HfSc2Y [C2/m, #12]
functional: r²SCAN
energy above hull: 79 meV/atom
cohesive energy: 4.56 eV/atom
states at Fermi level: 0.99 per eV per atom
unenhanced Sommerfeld coefficient: 9.32 mJ/(mol K²)
density: 5.62 g/cm³
formation energy with spin-orbit coupling: 0.076 eV/atom